Within r2SCAN, a neutral In vacancy in Cu2In2O5 (Pna21) (site 4a at 0.21 0.29 0.39, In-rich) is found to have a change of net moment of 1 μB.

Within r2SCAN, WAl (Fd-3m) is found to have a nearest neighbours (W–Al) of 2.69 Å and a nearest neighbours (W–W) of 2.69 Å.

FeTaSe4 (Pmn21) was studied in r2SCAN+rVV10, where its states at the Fermi level per eV per atom of its element (Fe 3d) equals 0.19, its states at the Fermi level per eV per atom of its element (Ta 5d) equals 0.23 and its states at the Fermi level per eV per atom of its element (Se 4p) equals 0.16.

Within r2SCAN, the (011) surface of FeGaAl (Pmmm) (ending in half a plane of Fe over GaAl) is found to have a surface energy of 1.8 J/m2.

gallium oxychloride (GaOCl) (Pmmn, No. 59) was studied in r2SCAN+rVV10 shifted to the HSE06 gap, where its onset of direct absorption at 1 per μm equals 5.62 eV, its calculated onset above band gap equals 0.27 eV, its onset of direct absorption at 10 per μm equals 6.14 eV, its direct absorption at 589 nm equals 0.00 per μm and its efficiency of an ideal solar cell 0.5 μm thick by direct absorption equals 0.0 %.

Within r2SCAN with HSE06 band edges, a Sr<sub>i</sub> center in STO (SrTiO<sub>3</sub>) (R-3c, No. 167) (defect formation energy minimized over growth conditions) (remark: By its imaginary polar vibration the perfect crystal would distort at 0 K, and these numbers are for the undistorted form) is found to have a formation energy with Fermi level in mid gap of 3.46 eV.

Within r2SCAN, lanthanum oxytelluride (La<sub>2</sub>O<sub>2</sub>Te) (I4/mmm, No. 139) (for T = 300 K) is found to have a frequency below which heat is carried (50%) of 65 cm-1 and a frequency below which heat is carried (90%) of 325 cm-1.

Within HISS+SOC, AuCu2VSe4 (P-42m) is found to have an electron effective mass of 2.05 m_e.

HoTlSe<sub>2</sub> (R-3m, No. 166) was studied in r2SCAN+rVV10, where its hole mass (in the ab plane) equals 0.46 m_e and its hole mass (along c) equals 0.16 m_e.

A (0001) slab of GaAg<sub>2</sub>Ca<sub>4</sub> (R-3m, No. 166) (8.3-Å-thick slab) was studied in r2SCAN, where its calculated band gap equals 0.0 eV.

A Te<sub>i</sub> center in Sr<sub>3</sub>Te<sub>2</sub>S (I4/mmm, No. 139) (defect formation energy minimized over growth conditions) was studied in r2SCAN+rVV10 with HSE06 band edges (remark: further charges may be stable), where its formation energy with Fermi level at valence band top (charge 0) equals 0.36 eV.

RuRbCsO<sub>4</sub> (Pnma, No. 62) was studied in r2SCAN, where its volume equals 21 Å³/atom.

Within r2SCAN with HSE06 band edges, the crystalline Hf<sub>3</sub>NbN<sub>4</sub>–ZrO<sub>2</sub> interface (remark: a learned potential made the glass; doubtful) is found to have a hole barrier of 4.301 eV.

Within r2SCAN+rVV10, Si2SeS (P21/m) is found to have a shear modulus of 28 GPa and a Young's modulus of 68 GPa.

Ag<sub>3</sub>SbTe<sub>4</sub> (C2/m, No. 12) was studied in HSE06, where its calculated band gap equals 0.0 eV.

Ba3CaNp2O9 (C2) was studied in r2SCAN+U, where its energy above hull equals 37 meV/atom and its density equals 7.16 g/cm³.

CuGa3P2Se2 (P-4m2) was studied in r2SCAN (remark: signs depend on the cell's orientation), where its electrons' part of the Pockels coefficient (r51) equals -2.61 pm/V and its electrons' part of the Pockels coefficient (r13) equals -2.73 pm/V.

IrNiBiO<sub>6</sub> (P4<sub>2</sub>nm, No. 102) was studied in r2SCAN+U shifted to the HSE06 gap, where its calculated onset above band gap equals 0.25 eV, its onset of direct absorption at 10 per μm equals 1.74 eV, its direct absorption at 589 nm equals 21 per μm and its efficiency of an ideal solar cell 0.5 μm thick by direct absorption equals 25.0 %.

Within r2SCAN and r2SCAN+rVV10, AlGaMgTe<sub>2</sub>Se<sub>2</sub> (P1, No. 1) (remark: signs depend on the cell's orientation) is found to have a Pockels coefficient (r62) of 0.37 pm/V, a Pockels coefficient (r12) of 0.25 pm/V, a Pockels coefficient (r51) of -0.25 pm/V, a Pockels coefficient (r31) of 0.23 pm/V, a Pockels coefficient (r53) of -0.11 pm/V and a Pockels coefficient (r61) of -0.09 pm/V.

Within r2SCAN, SiGeC<sub>3</sub> (Cm, No. 8) is found to have a volume of 10 Å³/atom.

Within HSE06, a C<sub>As</sub> center in MgAs<sub>4</sub> (P4<sub>1</sub>2<sub>1</sub>2, No. 92) (8b site (0.07, 0.68, 0.8)) is found to have a transition level above valence band (+1/0) of 0.37 eV, a transition level below conduction band (+1/0) of 1.10 eV, a transition level above valence band (0/-1) of 0.48 eV and a transition level below conduction band (0/-1) of 0.99 eV.

ordered CdSnSb<sub>1.5</sub>P<sub>0.5</sub> (C2, No. 5) was studied in r2SCAN+rVV10, where its bulk modulus equals 49 GPa.

Zn<sub>2</sub>Pr (Imma, No. 74) was studied in r2SCAN, where its vibrational free energy (50 K) equals 20 meV/atom, its vibrational free energy (100 K) equals 14 meV/atom, its vibrational free energy (200 K) equals -13 meV/atom, its vibrational free energy (298 K) equals -52 meV/atom, its vibrational free energy (600 K) equals -214 meV/atom and its vibrational free energy (1000 K) equals -490 meV/atom.

Within r2SCAN, NbNiRuZn (I-4m2) is found to have a volume of 14 Å³/atom.